crystal & symmetry & case & method & remark & result \\
\hline
Co4PdNi & Amm2 & (110) surface, 5.4 Å film & HSE & doubtful: the cells may be in different spin or electronic states, so their differences needn't come from the stated change & net magnetic moment 1.56 μB per atom \\
BiLa$_{6}$Si$_{2}$ & Immm & - & r²SCAN & - & states at the Fermi level 0.71 per eV per atom \\